Computed values

DFT-r2SCAN gives the (10-11) surface of Nb7Mn6 [R-3m] (8.4 Å film) an average nearest-neighbor distance of 2.598 Å, a film thickness t from the outermost nuclear positions of 8.241 Å and a smallest interatomic separation of 2.491 Å. DFT-HSE06 predicts that orthorhombic LiMgInO3 (010) [#44] (thickness t = 10.7 Å) has an average nearest-neighbor distance of 2.115 Å, a film thickness t from the outermost nuclear positions of 8.774 Å and a smallest interatomic separation of 2.055 Å. DFT-r2SCAN gives orthorhombic Ag6Au2In [#71] (in the Cu2Ag6In lattice) an average nearest-neighbor distance of 2.845 Å and a mean distance between the gold site and the 12 closest atoms of 2.857 Å. DFT-r2SCAN gives ScNiSb [F-43m] (on the lattice of LuNiSb) an average nearest-neighbor distance of 2.699 Å and a mean distance between the scandium site and the 4 closest atoms of 2.699 Å. HSE06+D3 predicts that trigonal LaH2I [#164] (+1.8% shear deformation between [11-20] and [0001]) has an average nearest-neighbor distance of 2.593 Å, a distance from lanthanum to the closest atom in its first coordination shell of 2.367 Å and a longest center-to-vertex distance in the La coordination polyhedron of 2.564 Å. DFT-r2SCAN predicts that monoclinic ordered BeCdZn0.5Hg0.5S3 [#8] (+1.5% shear deformation between [100] and [010]) has an average nearest-neighbor distance of 2.279 Å, a distance from cadmium to the closest atom in its first coordination shell of 2.475 Å and a longest center-to-vertex distance in the Cd coordination polyhedron of 2.535 Å. DFT-r2SCAN predicts that Cu4BP [P4/mmm] (on the lattice of Ni4BP) has an average nearest-neighbor distance of 2.129 Å and a mean distance between the copper site and the 10 closest atoms of 2.374 Å. DFT-r2SCAN predicts that hexagonal MgAg3 [#194] (in the PdAg3 lattice) has an average nearest-neighbor distance of 2.860 Å and a mean distance between the magnesium site and the 12 closest atoms of 2.864 Å. DFT-HSE06 predicts that orthorhombic Tl2Ni3Se4 [#69] (+3.6% shear deformation between [010] and [100]) has an average nearest-neighbor distance of 2.568 Å, a distance from thallium to the closest atom in its first coordination shell of 3.437 Å and a longest center-to-vertex distance in the Tl coordination polyhedron of 3.876 Å. DFT-r2SCAN gives orthorhombic BaIrP (110) [#64] (thickness t = 9.1 Å) an average nearest-neighbor distance of 2.553 Å, a film thickness t from the outermost nuclear positions of 7.170 Å and a smallest interatomic separation of 2.177 Å. DFT-r2SCAN predicts that tetragonal ordered Ba0.5Sr0.5Co2P4 [#123] (+3% biaxial (001) strain at constant perpendicular cell length) has an average nearest-neighbor distance of 2.336 Å, a distance from cobalt to the closest atom in its first coordination shell of 2.191 Å and a longest center-to-vertex distance in the Co coordination polyhedron of 2.205 Å. DFT-PBEsol gives tetragonal Au2GaSb (110) [#122] (thickness t = 6.4 Å) an average nearest-neighbor distance of 2.565 Å, a film thickness t from the outermost nuclear positions of 5.950 Å and a smallest interatomic separation of 2.487 Å. DFT-r2SCAN gives tetragonal Bi2O2Se (bismuth oxyselenide) [#139] (uniaxially strained by +1% along [100], zero transverse strain) an average nearest-neighbor distance of 2.517 Å, a distance from oxygen to the closest atom in its first coordination shell of 2.318 Å and a longest center-to-vertex distance in the O coordination polyhedron of 2.328 Å. DFT-PBEsol predicts that MnFe2Si [Fm-3m] (+2% biaxial strain in the (001) plane, other dimensions held) has an average nearest-neighbor distance of 2.423 Å, a distance from manganese to the closest atom in its first coordination shell of 2.423 Å and a longest center-to-vertex distance in the Mn coordination polyhedron of 2.423 Å. DFT-r2SCAN gives tetragonal HfVGa (100) [#129] (thickness t = 9.2 Å) an average nearest-neighbor distance of 2.603 Å, a film thickness t from the outermost nuclear positions of 7.537 Å and a smallest interatomic separation of 2.495 Å. DFT-r2SCAN gives a nanosheet of ordered HfSe0.75Te1.25 (isotropic in-plane strain of +0.75%) an average nearest-neighbor distance of 2.762 Å, a geometric thickness (center to center of the outermost atoms) of 3.611 Å, a distance from selenium to the closest atom in its first coordination shell of 2.666 Å and a longest center-to-vertex distance in the Se coordination polyhedron of 2.681 Å. DFT-r2SCAN gives tetragonal ordered TlBr0.8I0.2 (110) [#139] (thickness t = 6.6 Å) an average nearest-neighbor distance of 3.119 Å, a film thickness t from the outermost nuclear positions of 3.482 Å and a smallest interatomic separation of 3.068 Å. DFT-r2SCAN gives rhombohedral Ca3Ir2O6 [#167] (in the Ca3Co2O6 lattice) an average nearest-neighbor distance of 2.108 Å and a mean distance between the iridium site and the 6 closest atoms of 2.064 Å. DFT-r2SCAN gives tetragonal Mo3In [#123] (in the Ta3In lattice) an average nearest-neighbor distance of 2.758 Å and a mean first-shell distance at the Mo site of 2.936 Å.